First-principles data

We ran r²SCAN on Zr5In3Ga (P63/mcm) (temperature: 2210, phases: both) and found that its change of enthalpy from crystal to melt at 2210 K, by ab initio dynamics is 295.2 kJ/mol, its change of volume from crystal to melt at 2210 K, by ab initio dynamics is 6.5 %, its density of the melt at 2210 K, by ab initio dynamics is 6.39 g/cm³, its mean diffusion coefficient of the melt's atoms at 2210 K, by ab initio dynamics is 3.4 10⁻⁵ cm²/s, its density of states at the Fermi level of the melt at 2210 K, by ab initio dynamics is 0.93 per eV and atom and its volume of the crystal at 2210 K, by ab initio dynamics is 23.60 Å³ per atom.